Ni2ZnSi2 (P-3m1) was studied in DFT-r2SCAN, where its formation energy from the elements equals -0.38 eV/atom.
ZrCuGa (Imm2) was studied in DFT-r2SCAN, where its copper electric field gradient (Vzz) equals 2.55 ×10²¹ V/m², its copper electric field gradient (EFG) asymmetry parameter equals 0.07, its Cu NQCC (absolute value) equals 13.6 MHz, its maximum copper nuclear quadrupole resonance (NQR) frequency equals 6.80 MHz, its gallium electric field gradient (Vzz) equals 7.81 ×10²¹ V/m² and its gallium electric field gradient (EFG) asymmetry parameter equals 0.05.
GdHg2Sn (P4/mmm) was studied in DFT-r2SCAN, where its formation energy from the elements equals -0.44 eV/atom.
Within HSEsol, TlTiWO5F (Ima2) is found to have a formation energy from the elements of -2.45 eV/atom.
Within DFT-r2SCAN, LaNiSn2 (Cmcm) is found to have a pressure coefficient dω/dp of the highest optical phonon of 5.5 cm-1/GPa, a Grueneisen coefficient of the highest-lying vibrational mode of 1.91, a minimum phonon Gruneisen parameter with a low-frequency cutoff of 50 cm-1 of 1.1 and a K0 of 82 GPa.
Hf2PtNiGe2 (R3m) was studied in DFT-HSE06, where its lowest zone-centre optic mode frequency (negative when imaginary) equals 89.03 cm^-1.
Co5Ru (Amm2) was studied in DFT-r2SCAN, where its D_calc equals 9.72 g/cm3.
Within DFT-r2SCAN, a Zr5Pd5Cu2Au8(10-2) slab (P2/c) is found to have a work function Φ of 4.18 eV.
Cu3Mo2O8(OH)2 (P-1) was studied in r2SCAN+U, where its D_calc equals 4.35 g/cm3 and its formation energy ΔEcp relative to the most competing phases equals -8 meV per atom. When Cu3Mo2O8(OH)2 (lindgrenite, P21/c) is measured, the density is 4.26 g/cm³.
ScRhCu2 (I4/mmm) was studied in DFT-PBEsol, where its B0 equals 154 GPa.
Nb2VN3 (P-3m1) (double counting: following, bands: r2scan, kelvin: 600) was studied in r2SCAN+DMFT at 600 K, where its proportion of states on the magnetic ions at the poorer edge of the DMFT band gap, defined as 0 if the gap is absent or set by a broad band equals 0.00 %.
Ca2Nb3Ge4 (P21/c) was studied in DFT-r2SCAN, where its formation energy from the elements equals -0.57 eV/atom.
Within r2SCAN+rVV10, Sr2In2Bi3 (C2/m) is found to have an average Bader charge of Sr of 1.40 e, an average Bader charge of In of 0.16 e and an average Bader charge of Bi of -1.04 e.
Within DFT-HSE06, Rb2KCrI6 (R-3) is found to have a size of the largest magnetic moment inside any chromium atomic sphere of 3.19 μ_B.
Within DFT-r2SCAN, NbVPd4 (C2/m) is found to have a net magnetic moment μ of 0.00 μB per atom.
chalcopyrite CuAlS2 was studied in HSE06+D3, where its theoretical lowest direct bandgap equals 3.14 eV. Experimentally, it has a band gap of 3.49 eV (chalcopyrite).
Within DFT-HSE06, Cu_i in wurtzite BP is found to have an E(1+/0) - E_VBM of 1.65 eV and an E_CBM - E(1+/0) of 0.06 eV.
Within r2SCAN+rVV10 with HSE06 band edges, Mg_As in RbMgAsI6 (P312) (remark: further charges may be stable) is found to have an emission FWHM at room temperature for electron capture in charge state 0 of 0.60 eV.
Within MACE-MPA-0 (machine-learned potential), AgBO2 (C2/m) is found to have a mean atomic volume of 13.4 Å³/atom.
KTaTeO6 (P-31c) was studied in DFT-r2SCAN, where its Ta NQCC (absolute value) equals 1019 MHz, its maximum tantalum nuclear quadrupole resonance (NQR) frequency equals 218 MHz, its tellurium electric field gradient (Vzz) equals 0.23 ×10²¹ V/m², its tellurium electric field gradient (EFG) asymmetry parameter equals 0.00, its oxygen electric field gradient (Vzz) equals 9.31 ×10²¹ V/m² and its oxygen electric field gradient (EFG) asymmetry parameter equals 0.17.
TlYSe2 (R-3m) was studied in DFT-HSE06, where its theoretical bandgap equals 1.75 eV.
LaLuO3 (R-3) (at 300 K) was studied in DFT-r2SCAN, where its lattice thermal conductivity κL in the a direction equals 6.6 W/mK, its b-direction phonon thermal conductivity kph equals 6.6 W/mK and its lattice thermal conductivity along [001] equals 5.5 W/mK.
Within DFT-r2SCAN, HoB6 (Pm-3m) (remark: 4f levels left out) is found to have a theoretical bandgap of 0.00 eV. Measurements on HoB6 (Pm-3m) find a band gap of 0 eV (metallic, no gap).
The (11-26) surface of Bi2Te3-type In2Te3 (R-3m) (ending in Te over In and Te) was studied in r2SCAN+rVV10, where its work function Φ equals 5.23 eV.
Re7B3 (P63mc) was studied in DFT-r2SCAN, where its electronic density of states N(EF) with SO coupling equals 0.51 per eV per atom.
Pb2BiFeO6 (C2/m) was studied in r2SCAN+U, where its first-neighbor distance r(Fe–O) equals 1.99 Å, its first-neighbor distance r(Bi–O) equals 2.10 Å and its first-neighbor distance r(Pb–O) equals 2.57 Å.
Within r2SCAN+U, Cr3B7O13I boracite (temperature: 600 K) is found to have a frequency at 50% cumulative lattice thermal conductivity for 100 nm grains of 79 cm^-1 and a frequency at 90% cumulative lattice thermal conductivity for 100 nm grains of 722 cm^-1.
Within DFT-PBEsol, Ta2MoIr8Ni (P3m1) is found to have a mean atomic volume of 15.0 Å³/atom.
Within r2SCAN+rVV10, melt-quenched amorphous SiN0.471 (mass density 2.447 g cm⁻³) (remark: a learned potential made the glass) is found to have a harmonic vibrational heat capacity per unit mass at 500 K of 0.899 J/(g K) and a harmonic vibrational heat capacity per unit mass at 600 K of 0.941 J/(g K).
KGaMo2O8 (C2/c) was studied in r2SCAN shifted to the HSE06 gap, where its refractive index at 589 nm at 8° to the c axis equals 1.88, its n (E ∥ b, λ = 589 nm) equals 1.89 and its principal refractive index at 589 nm (axis close to the bc-plane normal) equals 1.92.
Ba4SiP4 (P-421c) was studied in LAK, where its D_calc equals 3.92 g/cm3 and its formation energy ΔEcp relative to the most competing phases equals 195 meV per atom.
Within DFT-HSE06, NiB2O4 (C2/c) is found to have a largest local moment of 1.73 μ_B, a saturation magnetization of 0.00 T and a magnetic energy difference ΔE = E_other − EFM (lowest-energy other order) of -6 meV per magnetic atom.